Compound, Space group, System, Theory, Remark, Result, experiment
C6H4BCl3N2Se, C2/m, -, r²SCAN+rVV10, -, stiffness matrix element C44 3.7 GPa; stiffness matrix element C55 12.3 GPa; stiffness matrix element C66 1.0 GPa; stiffness matrix element C15 8.1 GPa; stiffness matrix element C25 -0.6 GPa; stiffness matrix element C35 -1.3 GPa, -
interface between CuPd(110) and Y2Si2O7(110), -, -, r²SCAN+rVV10, -, equilibrium interface separation d_eq 2.28 Å, -
Ti3CrPt12, "P4/mmm, no. 123", -, r²SCAN, -, volume per atom 15.0 Å³ per atom, -
"SrSnO3–Na0.5Ag0.5Nb0.25Sb0.75O3 heterointerface, coherently strained to (001)-oriented AgTaO3", -, -, a dielectric-dependent hybrid + spin-orbit coupling, -, band offset VBM(SrSnO3) − VBM(Na0.5Ag0.5Nb0.25Sb0.75O3) -0.939 eV; computed bandgap of SrSnO3 4.67 eV; computed bandgap of Na0.5Ag0.5Nb0.25Sb0.75O3 2.79 eV, -
KInP2S7, "C2, no. 5", -, r²SCAN, -, Kurtz–Perry effective second-harmonic generation coefficient d_KP 7.90 pm/V; max. d_SHG (all polarizations parallel) 13.3 pm/V; Miller coefficient 0.182 pm/V, -
Mg5In6, "C2/m, no. 12", -, r²SCAN, -, ρλ along the worst axis 15.3 ×10⁻¹⁶ Ω m², -
NbB2, "R-3m, no. 166", same cell size and shape as MoB2, OFR2, -, DOS near E_F (about ±0.2 eV) 0.124 states/eV per atom, -
Ba4Mn4Sn3Ge, "I4mm, no. 107", -, r²SCAN, not the ground state, polycrystalline transverse sound velocity 2.019 km s⁻¹; Debye temperature from elastic constants 212.7 K, -
Np3CmO8, "P-1, no. 2", -, r²SCAN+U, -, heat of formation -3.56 eV per atom, -
2H-WS2, -, Tm_W, r²SCAN+rVV10 with HSE06 band edges, further charges may be stable; 4f levels left out, E(0/1-) - E_VBM 0.22 eV; E_CBM - E(0/1-) 1.44 eV, -
HfTi4Bi, "C2/m, no. 12", -, r²SCAN, "metallic, and in good metals electrons carry most of the heat", Pugh ratio (K/G) 1.83; longitudinal wave velocity 4.63 km s⁻¹; transverse sound velocity 2.60 km s⁻¹; mean acoustic wave velocity 2.89 km s⁻¹; Θ_D 321 K; κ_min 0.76 W/mK, -
AgBi2InS5, "Cmc2_1, no. 36", "V_Bi, 4a site at x = 0, y = 0.35, z = 0.28, growth conditions giving the lowest defect formation energy", r²SCAN with HSE06 band edges, further charges may be stable, charge-state +1 formation energy (E_F at the VB maximum) 0.87 eV; charge-state -1 formation energy (E_F at the VB maximum) 1.99 eV; charge-state -3 formation energy (E_F at the VB maximum) 3.31 eV, -
wurtzite GaN, "P6_3mc, no. 186", (Sc_Ga + Ga_i) complex, HSE06, Sc_Ga–Ga_i(+3) has rearranged away from the named sites; shallow levels aren't counted, upper limit of the stable charge-state range 3 e, -
Rb2V3Cl8, C2/m, -, r²SCAN+U+rVV10, -, formation energy relative to the convex hull 60 meV atom⁻¹; volumetric mass density 2.85 g/cm3, -
hexagonal Ge2Sb2Te5, P-3m1, -, r²SCAN+rVV10, -, volumetric mass density 6.27 g/cm3, "density 6.441 g/cm³ (trigonal, X-ray density)"
AgAl2Te3Br, "Cm, no. 8", -, r²SCAN+rVV10, -, per-atom electron population of the occupied Ag(4d) states 9.9; centroid of the occupied Ag 4d PDOS (E_VBM = 0) -3.81 eV; per-atom electron population of the occupied Al(3p) states 1.8; per-atom electron population of the occupied Te(5s) states 1.7; centroid of the occupied Te 5s PDOS (E_VBM = 0) -11.47 eV; per-atom electron population of the occupied Te(5p) states 4.5, -
warwickite MgGaO(BO3), -, -, r²SCAN, -, compression modulus 164 GPa, -
Cu3MoO6, P1, -, r²SCAN+U, -, modulus of rigidity (G) 43 GPa; E-modulus 111 GPa, -
AgCuIn2S4, I-42m, holes, r²SCAN + spin-orbit coupling, "The undoped crystal's own electrons and holes change the coefficient by 10 μV/K or more up to 10¹⁹ per cm³ at 600 K and up to 10²⁰ at 900 K, and the second set's often at heavier doping and lower temperature too. Those values, of which some even have their sign reversed, hang on the gap, and on giving electrons and holes the same relaxation time. r2SCAN usually makes a gap too narrow. HSE06 gives these bands a gap of 1.09 eV", thermopower at 600 K for a doping level of 1e+18 cm⁻³ -117 uV/K; thermopower at 600 K for a doping level of 1e+19 cm⁻³ 388 uV/K; thermopower at 600 K for a doping level of 1e+20 cm⁻³ 294 uV/K; thermopower at 600 K for a doping level of 1e+21 cm⁻³ 134 uV/K, -
melt-quenched amorphous LaO1.225N0.183, -, -, r²SCAN+rVV10, a learned potential made the glass, harmonic c_V at 500 K 0.354 J g⁻¹ K⁻¹; harmonic c_V at 600 K 0.359 J g⁻¹ K⁻¹, -
LiCo(PO4)F, "P-1, no. 2", -, r²SCAN+U shifted to the HSE06 gap, -, long-wavelength refractive index 1.88; electronic contribution to the dielectric constant 3.52; refractive index n (λ = 589 nm) 2.01; birefringence in the long-wavelength limit 0.283; optical anisotropy Δn (589 nm) 0.438; V_d 6.2, -
Y5Cu2Ga, "I4/mcm, no. 140", -, r²SCAN, -, magnetic moment per atom 0.10 μ_B/atom, -
amorphous Ta86Ge14 oxide, -, -, r²SCAN+rVV10, a learned potential made the glass, gravimetric density 6.909 g/cm3; E-modulus 82.872 GPa; mean cation coordination number 5.328; average distance between bonded atoms 1.924 Å; ΔE_form -2.857 eV per atom, -
SrCaNF, R3m, -, HSE06, -, computed VBM–CBM gap 2.85 eV, -
C2H6N8O4, "P-1, no. 2", -, r²SCAN+rVV10, -, heat of formation -0.07 eV per atom, -
Sr3Pt2O6, "C2/c, no. 15", -, r²SCAN, -, density-of-states mass of conduction electrons 10 m_0; effective conduction band density of states (300 K) 8.1e+20 cm⁻³; ΔE to next CB 0.00 eV; hole effective mass 3.4 m_0; DOS effective mass m*_DOS (holes) 3.7 m_0; N_v at 300 K 1.8e+20 cm⁻³, -
Cu5ZnO8, "F-43m, no. 216", -, r²SCAN shifted to the HSE06 gap, -, long-wavelength refractive index 2.95; electronic contribution to the dielectric constant 8.71; refractive index n (λ = 589 nm) 3.56; direct optical absorption onset E_onset at 1 μm⁻¹ 2.28 eV; computed optical absorption onset relative to E_g 0.15 eV; direct optical absorption onset E_onset at 10 μm⁻¹ 2.48 eV, -
NbSe2Br2, P-1, -, r²SCAN + spin-orbit coupling, "The undoped crystal's own electrons and holes change the coefficient by 10 μV/K or more up to 10¹⁸ per cm³ at 900 K, and the second set's often at heavier doping and lower temperature too. Those values hang on the gap, and on giving electrons and holes the same relaxation time. r2SCAN usually makes a gap too narrow. HSE06 gives these bands a gap of 1.84 eV", "σ/τ in the direction of maximum conductivity at zero doping and T = 600 K 0.00020 ×10¹⁸ per Ω m s; σ/τ in the direction of maximum conductivity at zero doping and T = 900 K 0.014 ×10¹⁸ per Ω m s; undoped σ/τ along the second-best conducting axis at 600 K 0.00012 ×10¹⁸ per Ω m s; undoped σ/τ along the second-best conducting axis at 900 K 0.0080 ×10¹⁸ per Ω m s; undoped electrical conductivity normalised by relaxation time τ (third principal axis, 600 K) 6e-05 ×10¹⁸ per Ω m s; undoped electrical conductivity normalised by relaxation time τ (third principal axis, 900 K) 0.0041 ×10¹⁸ per Ω m s", -
Sc6P3TeS2, "C2/m, no. 12", -, r²SCAN, -, ρλ along the worst axis 29.1 ×10⁻¹⁶ Ω m², -
SrCoRhP2, "I-4m2, no. 119", -, r²SCAN, -, unscreened plasma frequency 3.58 eV; rms Fermi velocity ⟨v_F²⟩^(1/2) 4.54 ×10⁵ m/s; resistivity–mean free path product (ρλ) 19.3 ×10⁻¹⁶ Ω m²; lowest plasma frequency ω_p 2.65 eV; plasma frequency along the direction where it is highest 3.96 eV; electrical resistivity times electron mean free path (ρ·λ) for transport along the best axis 16.2 ×10⁻¹⁶ Ω m², -
ScTe2, "Immm, no. 71", -, PET-OMAD-S (machine-learned potential), -, lowest q = 0 optical phonon frequency ν_opt (minus sign if imaginary) 67.67 1/cm, -
Rb3Tl3AgCl8, "C2/m, no. 12", -, r²SCAN+rVV10, -, average on-site plus induced spin moment μ_s per Ag 1 μB, -